Computed values

Q: What does r2SCAN give for orthorhombic EuCoAs₂ (No. 63)?
A: The size of the Co NMR quadrupolar coupling CQ is 27.5 MHz and the highest pure quadrupole resonance frequency of cobalt is 5.86 MHz.

Task: estimate the r2SCAN result for monoclinic Mg₃Ni₇As₄ (No. 12).
Answer: unscreened Drude plasma energy 3.02 eV, minimum principal-axis bare plasma energy ħω_p,min 2.40 eV, lowest plasmon energy 18.04 eV, absorptance averaged over the solar spectrum in the opaque limit 44 %, T_vis of a 10 nm film 30 % and width of the photon-energy range with hyperbolic dispersion 0.00 eV

Task: estimate the r2SCAN + spin-orbit coupling result for rhombohedral Co(NH₃)₃(CN)₃ (No. 148).
Answer: spin splitting of the valence band 0.00 meV, spin-splitting coefficient αVB 0.00 eV Å, conduction-band spin splitting Δc 0.00 meV and spin-splitting parameter α of the conduction band 0.00 eV Å

Q: What does r2SCAN give for monoclinic Ag₂AuZnGa (No. 11)?
A: The heat of formation is -0.06 eV atom⁻¹.